{"formula": "UFeSe3", "sg": "#63", "xc": "PET-OMat-S (machine-learned potential)", "unit-cell volume [Å³]": 385.1, "number of formula units Z": 4}
{"formula": "ZrWO5", "sg": "#107", "xc": "LDA", "volume of the conventional unit cell [Å³]": 268.3, "number of atoms in the cell": 14}
{"formula": "CuPSe", "sg": "#62", "xc": "PBEsol", "conventional cell volume [Å³]": 227.2, "number of atoms in the cell": 12}
{"formula": "Cs2AsOF5", "sg": "#107", "xc": "r2SCAN", "cell volume V (18 atoms) [Å³]": 368.2, "volume per atom [Å³]": 20.45}
{"formula": "Cs2LaNdSe4", "sg": "#10", "xc": "r²SCAN+rVV10", "unit cell volume [Å³]": 279.7, "number of formula units Z": 1}
{"formula": "KNaTl2I4", "sg": "#10", "xc": "PBEsol", "volume of the unit cell (8 atoms) [Å³]": 317.0, "volume per atom [Å³]": 39.62}
{"formula": "RuPb2H6", "sg": "#225", "xc": "r2SCAN", "cell volume V (Z = 4) [Å³]": 422.6}
{"formula": "V2MoAl", "sg": "P42/mmc", "xc": "LAK", "unit cell volume (Z = 2) [Å³]": 117.8}
{"formula": "LaY2AlO6", "sg": "Cmc21", "xc": "r2SCAN", "unit cell volume [Å³]": 553.6, "number of formula units Z": 4}
{"formula": "Mg4S2SeTe", "sg": "Cm", "xc": "PET-OMAD-S (machine-learned potential)", "unit cell volume [Å³]": 322.9, "number of formula units Z": 2, "volume per atom [Å³]": 20.18}
{"formula": "Mg3AuGa3", "sg": "#12", "xc": "r2SCAN", "unit-cell volume (Z = 4) [Å³]": 529.2}
{"formula": "CoBiO3", "sg": "#221", "xc": "SCAN", "conventional cell volume (Z = 1) [Å³]": 53.05}
{"formula": "CuAl3", "sg": "#221", "xc": "PBEsol", "volume of the unit cell [Å³]": 59.33, "number of formula units Z": 1}
{"formula": "ordered W0.4Mo0.6C", "sg": "#187", "xc": "r2SCAN", "unit cell volume (10 atoms) [Å³]": 103.7, "volume per atom [Å³]": 10.37}
{"formula": "Sc2Pd2CuAu", "sg": "#38", "xc": "PBEsol", "cell volume V [Å³]": 196.5, "number of atoms in the cell": 12}
{"formula": "ZnSnO3", "sg": "#38", "xc": "SevenNet-0 (machine-learned potential)", "cell volume V [Å³]": 173.2, "number of formula units Z": 2}
{"formula": "InVO4", "sg": "Cmmm", "xc": "PBEsol", "conventional cell volume [Å³]": 135.4, "number of atoms in the cell": 12, "volume per atom [Å³]": 11.28}
{"formula": "Fe5Ga", "sg": "#65", "xc": "r2SCAN", "conventional cell volume (12 atoms) [Å³]": 145.1}
{"formula": "Ag2ZrP2", "sg": "#164", "xc": "OFR2", "conventional cell volume (5 atoms) [Å³]": 90.50}
{"formula": "BaCO3", "sg": "R3m", "xc": "r²SCAN+rVV10", "unit cell volume (hexagonal axes) [Å³]": 216.2, "number of formula units Z": 3}
{"formula": "Ni2TeI", "sg": "#99", "xc": "r2SCAN", "unit-cell volume (Z = 1) [Å³]": 95.24}
{"formula": "PrMn2Si2", "sg": "#139", "xc": "r2SCAN", "unit cell volume (10 atoms) [Å³]": 180.4}
{"formula": "rocksalt CdSe", "xc": "PET-OMAD-S (machine-learned potential)", "unit cell volume [Å³]": 178.5, "number of formula units Z": 4}
{"formula": "V11S16", "sg": "P-1", "xc": "r2SCAN", "volume of the conventional unit cell [Å³]": 460.6, "number of formula units Z": 1}